Calculated properties

According to DFT (r2SCAN), monoclinic In₃GaAs₃P [Cm] has an average P-site bond length (4 nearest neighbors) of 2.513 angstrom.